Cs2GeI4Br2 (space group Imm2) by r2SCAN+rVV10 => net magnetic moment 0.00 μB per formula unit